Simulation summary

Crystal; Space group; Method; Result; experimental value
tetragonal Ta2WB2; No. 127; r2SCAN meta-GGA; "E_above_hull 0.0 meV per atom; E_coh 7.98 eV per atom; D(EF) 0.19 per eV per atom; γ_band 2.20 mJ/(mol K²); ρ 15.49 g/cm³; formation energy per atom including spin-orbit coupling -0.737 eV per atom"; -
tetragonal MgP2; No. 98; r2SCAN meta-GGA; "lowest zone-centre optic mode frequency (negative when imaginary) 138.6 cm⁻¹; mean linear expansion coefficient α at 300 K 5.223 10⁻⁶/K; average Grüneisen parameter at 300 K 0.470; Cp at 300 K 64.32 J/(mol K); entropy at 298.15 K 72.15 J/(mol K)"; -
spinel MnFe2O4; Fd-3m; r2SCAN+U+rVV10, quasi-harmonic to first order, at constant pressure, with the electrons' part, if any; isobaric heat capacity Cp at 300 K from r2SCAN with a Hubbard U correction 137.9 J/(mol K); heat capacity = 149.22 J/(mol K) (298 K)
cubic PdAu2Bi; No. 216; r2SCAN meta-GGA; "E_above_hull 122 meV per atom; E_coh 3.33 eV per atom; D(EF) 0.24 per eV per atom; γ_band 2.32 mJ/(mol K²); ρ 15.21 g/cm³; formation energy per atom including spin-orbit coupling 0.040 eV per atom"; -